First-principles data

formula	space group	system	theory	result
rhombohedral Cr3GaMg2S8	R-3m	300 K	r²SCAN	phonon frequency below which 50% of the heat is carried 52 1/cm; phonon frequency below which 90% of the heat is carried 153 1/cm
r-BS	R-3m	O on S's site	r2SCAN+rVV10 with HSE06 band edges	PL band width W(300 K) for hole capture by the -1 state 0.47 eV